{"compound": "tetragonal La2Au4ZnGe3 (lanthanum gold zinc germanide)", "space_group": "P-4m2, #115", "method": "r²SCAN", "ΔE_hull [meV/atom]": 0.0, "cohesive energy (E_coh) [eV/atom]": 4.14, "density of states at the Fermi level [per eV per atom]": 0.36, "Sommerfeld parameter γ from the bare DOS at EF [mJ/(mol K²)]": 8.5, "density [g cm⁻³]": 10.77, "formation energy with SOC [eV/atom]": -0.696}
{"compound": "orthorhombic ordered V3Sn0.75Si0.25", "space_group": "Pmmm, #47", "method": "r²SCAN", "ΔE_hull [meV/atom]": 34, "cohesive energy (E_coh) [eV/atom]": 4.61, "density of states at the Fermi level [per eV per atom]": 0.87, "Sommerfeld parameter γ from the bare DOS at EF [mJ/(mol K²)]": 8.20, "density [g cm⁻³]": 7.04, "formation energy with SOC [eV/atom]": -0.204}
{"compound": "monoclinic Pd-Ag compound Pd3Ag8", "space_group": "C2/m, #12", "method": "r²SCAN", "ΔE_hull [meV/atom]": 0.0, "cohesive energy (E_coh) [eV/atom]": 3.28, "density of states at the Fermi level [per eV per atom]": 0.24, "Sommerfeld parameter γ from the bare DOS at EF [mJ/(mol K²)]": 6.3, "density [g cm⁻³]": 10.8}
{"compound": "orthorhombic SrAg2TeSe4", "space_group": "Imma, #74", "method": "r2SCAN+rVV10", "ΔE_hull [meV/atom]": 110, "cohesive energy (E_coh) [eV/atom]": 3.26, "density of states at the Fermi level [per eV per atom]": 0.21, "Sommerfeld parameter γ from the bare DOS at EF [mJ/(mol K²)]": 3.84, "density [g cm⁻³]": 6.30, "formation energy with SOC [eV/atom]": -0.553}
{"compound": "orthorhombic Ca-Pt-Ga-Sn compound CaPtGaSn", "space_group": "Amm2, #38", "method": "r²SCAN", "ΔE_hull [meV/atom]": 15, "cohesive energy (E_coh) [eV/atom]": 4.28, "density of states at the Fermi level [per eV per atom]": 0.29, "Sommerfeld parameter γ from the bare DOS at EF [mJ/(mol K²)]": 2.72, "density [g cm⁻³]": 8.44, "formation energy with SOC [eV/atom]": -0.802}
{"compound": "monoclinic Hf-Au-Al compound Hf3Au4Al2", "space_group": "C2/m, #12", "method": "r²SCAN", "ΔE_hull [meV/atom]": 53, "cohesive energy (E_coh) [eV/atom]": 5.00, "density of states at the Fermi level [per eV per atom]": 0.53, "Sommerfeld parameter γ from the bare DOS at EF [mJ/(mol K²)]": 11.25, "density [g cm⁻³]": 14.17, "formation energy with SOC [eV/atom]": -0.600}
{"compound": "rhombohedral Ta2CAs", "space_group": "R3m, #160", "method": "r²SCAN", "ΔE_hull [meV/atom]": 64, "cohesive energy (E_coh) [eV/atom]": 7.20, "density of states at the Fermi level [per eV per atom]": 0.42, "Sommerfeld parameter γ from the bare DOS at EF [mJ/(mol K²)]": 3.92, "density [g cm⁻³]": 13.19, "formation energy with SOC [eV/atom]": -0.599}
{"compound": "tetragonal CaRu2Sb2 (calcium ruthenium antimonide)", "space_group": "I4/mmm, #139", "method": "r²SCAN", "ΔE_hull [meV/atom]": 80, "cohesive energy (E_coh) [eV/atom]": 4.40, "density of states at the Fermi level [per eV per atom]": 0.32, "Sommerfeld parameter γ from the bare DOS at EF [mJ/(mol K²)]": 3.80, "density [g cm⁻³]": 7.43, "formation energy with SOC [eV/atom]": -0.446}
{"compound": "tetragonal Ta4MnGe (tantalum manganese germanide)", "space_group": "P4/mcc, #124", "method": "r²SCAN", "ΔE_hull [meV/atom]": 83, "cohesive energy (E_coh) [eV/atom]": 6.67, "density of states at the Fermi level [per eV per atom]": 0.67, "Sommerfeld parameter γ from the bare DOS at EF [mJ/(mol K²)]": 9.54, "density [g cm⁻³]": 14.19, "formation energy with SOC [eV/atom]": -0.189}
{"compound": "Sc2ZnIn2", "space_group": "Amm2", "method": "r²SCAN", "ΔE_hull [meV/atom]": 46, "cohesive energy (E_coh) [eV/atom]": 3.33, "density of states at the Fermi level [per eV per atom]": 0.51, "Sommerfeld parameter γ from the bare DOS at EF [mJ/(mol K²)]": 6.05, "density [g cm⁻³]": 6.14}
{"compound": "tetragonal Cu8Sb (copper antimonide)", "space_group": "I4/mmm, #139", "method": "r²SCAN", "ΔE_hull [meV/atom]": 63, "cohesive energy (E_coh) [eV/atom]": 3.68, "density of states at the Fermi level [per eV per atom]": 0.31, "Sommerfeld parameter γ from the bare DOS at EF [mJ/(mol K²)]": 6.66, "density [g cm⁻³]": 9.16, "formation energy with SOC [eV/atom]": 0.064}
{"compound": "orthorhombic La-Cu-Zn compound La2CuZn3", "space_group": "Fmmm, #69", "method": "r²SCAN", "ΔE_hull [meV/atom]": 31, "cohesive energy (E_coh) [eV/atom]": 3.01, "density of states at the Fermi level [per eV per atom]": 0.72, "Sommerfeld parameter γ from the bare DOS at EF [mJ/(mol K²)]": 10.20, "density [g cm⁻³]": 6.73}
{"compound": "orthorhombic Pd-Au-Zn compound PdAu2Zn8", "space_group": "Imm2, #44", "method": "r²SCAN", "ΔE_hull [meV/atom]": 54, "cohesive energy (E_coh) [eV/atom]": 2.27, "density of states at the Fermi level [per eV per atom]": 0.25, "Sommerfeld parameter γ from the bare DOS at EF [mJ/(mol K²)]": 6.5, "density [g cm⁻³]": 10.17, "formation energy with SOC [eV/atom]": -0.209}
{"compound": "orthorhombic Sr2Pd6PTe", "space_group": "Pmmn, #59", "method": "r²SCAN", "ΔE_hull [meV/atom]": 96, "cohesive energy (E_coh) [eV/atom]": 4.15, "density of states at the Fermi level [per eV per atom]": 0.32, "Sommerfeld parameter γ from the bare DOS at EF [mJ/(mol K²)]": 7.6, "density [g cm⁻³]": 7.69, "formation energy with SOC [eV/atom]": -0.756}
{"compound": "SrCu3As2", "space_group": "C2/m", "method": "r²SCAN", "ΔE_hull [meV/atom]": 5, "cohesive energy (E_coh) [eV/atom]": 3.71, "density of states at the Fermi level [per eV per atom]": 0.28, "Sommerfeld parameter γ from the bare DOS at EF [mJ/(mol K²)]": 3.90, "density [g cm⁻³]": 6.62}
{"compound": "tetragonal Ca-Rh-Pd-Sn compound CaRhPdSn2", "space_group": "P4/nmm, #129", "method": "r²SCAN", "ΔE_hull [meV/atom]": 10, "cohesive energy (E_coh) [eV/atom]": 4.32, "density of states at the Fermi level [per eV per atom]": 0.36, "Sommerfeld parameter γ from the bare DOS at EF [mJ/(mol K²)]": 4.30, "density [g cm⁻³]": 7.45, "formation energy with SOC [eV/atom]": -0.688}